Calculated properties

According to HSE06, Sc8Si4Te3Se (R-3m, no. 166) (remark: doubtful: it includes the strain energy of another functional's geometry) has an excess enthalpy over a mechanical mixture of R-3m Sc2SiTe and R-3m Sc2SiSe of 12.39 meV atom⁻¹.